First-principles data

r2SCAN gives a Ca₂Mg₂In₂N(101) slab [#141] (outermost layer Mg, subsurface CaN, Mg and In) an isotropic part of the surface stress tensor (positive for tension) of 1.1 N/m.
r2SCAN+rVV10 predicts that C₂₁H₁₉P [#1] has an electron mass 7° off the c-axis of 1.2 m₀, a m_e* (12° from a*) of 4.8 m₀ and an electron effective mass at 4° from the normal to the ac plane of 46 m₀.
r2SCAN with hybrid band edges predicts that the interface between a-Mg₀.₆Al₀.₄O₁.₂ and GaN (remark: a learned potential made the glass) has a valence band discontinuity ΔE_v (positive if higher in GaN) of 1.86 eV.
r2SCAN predicts that LuTiNO2 [I212121] (on the lattice of LaTiNO2) has a computed E_g of 1.69 eV.